DFT results

| crystal | symmetry | theory | remark | formation energy [eV/atom] | expt. |
|---|---|---|---|---|---|
| HfMnGe | Pnma | r2SCAN | - | -0.62 | - |
| CsZn4(BO3)(PO4)2 | P21/m | r2SCAN | - | -2.20 | - |
| Ga3B5In4P8As4 | C2 | r2SCAN | - | -0.14 | - |
| YbAcS3 | Cmcm | r2SCAN | - | -2.31 | - |
| Al3N2P | Imm2 | WC | doubtful: it includes the strain energy of another functional's geometry | -0.99 | - |
| lithium thioethoxide | P21/c | r2SCAN+rVV10 | - | -0.17 | - |
| CsAgTe | P-6m2 | RPA@r2SCAN | - | -0.80 | - |
| silver bismuth disulfide | R3m | HSE06 | - | -0.17 | AgBiS2 (phase not stated): formation enthalpy -118.6 kJ/mol (298 K, EMF) |